When stannite Cu$_2$HgSnSe$_4$ is calculated with r2SCAN, the lowest formation energy of an A$_B$ + B$_A$ antisite defect pair is 0.19 eV.